Ba3GeO(010) on BaSnF6(10-10) by r2SCAN+rVV10 with HSE06 band edges -> valence offset (film less substrate) 7.78 eV, conduction offset (film less substrate) 0.611 eV